Simulation summary

Crystal	Symmetry	Method	Result
tetragonal IrLa₂	P4₂/mnm	DFT-r2SCAN	EFG asymmetry parameter η at the La site 0.51
orthorhombic BeCs₂S₄V	Fddd	r²SCAN+rVV10	EFG asymmetry parameter η at the V site 0.06; magnitude of the V quadrupole coupling constant 6.90 MHz; highest nuclear quadrupole resonance frequency of vanadium 1.48 MHz; EFG Vzz (S) 2.18 ×10²¹ V/m²; EFG asymmetry parameter η at the S site 0.55; magnitude of the S quadrupole coupling constant 3.66 MHz
rhombohedral F₆MnPd	R3̄	r²SCAN+U	EFG asymmetry parameter η at the Mn site 0.02; EFG asymmetry parameter η at the F site 0.15
Ca3Pt7B2	R-3m	DFT-r2SCAN	EFG asymmetry parameter η at the B site 0.00